First-principles data

- C<sub>10</sub>H<sub>16</sub>Ag<sub>2</sub>I<sub>4</sub>N<sub>4</sub> in P-1: r²SCAN+rVV10 main component V<sub>zz</sub> of the EFG tensor at Ag 3.54 ×10²¹ V/m², quadrupole asymmetry parameter for silver 0.28